[DFT (r2SCAN)] Zn3Ag2Gd (P6/mmm): E_hull = 9 meV atom⁻¹, cohesion energy = 2.62 eV atom⁻¹, N(EF) = 0.44 per eV per atom, unrenormalized Sommerfeld coefficient γ0 = 6.24 mJ/(mol K²), volumetric mass density = 8.69 g cm⁻³
[DFT (r2SCAN)] ordered YGa2.5Al0.5 (I4/mmm): E_hull = 71 meV atom⁻¹, cohesion energy = 3.77 eV atom⁻¹, N(EF) = 0.43 per eV per atom, unrenormalized Sommerfeld coefficient γ0 = 4.04 mJ/(mol K²), volumetric mass density = 6.01 g cm⁻³
[PBEsol+DMFT at 600 K with a fixed double counting] Fe3Zr2Si (P63/mmc): share of the density of states projected onto magnetic ions at the poorer gap edge in dynamical mean-field theory (0 if there is no gap or a wide band sets it) = 0.00 %, electronic heat capacity coefficient by DMFT = 96.0 mJ/(mol K²)
[PBEsol+DMFT] Ni4Pd (C2/m): γ = 120.05 mJ/(mol K²)